Computed values

DD-RSH-CAM predicts that a Mg self-interstitial in BaMg5As4 [P-3m1] (remark: further charges may be stable) has a trap level E_t − E_v (2+/+) of 1.42 eV, a trap depth E_c − E_t (2+/+) of 0.06 eV, a trap level E_t − E_v (+/0) of 1.47 eV and a trap depth E_c − E_t (+/0) of 0.02 eV.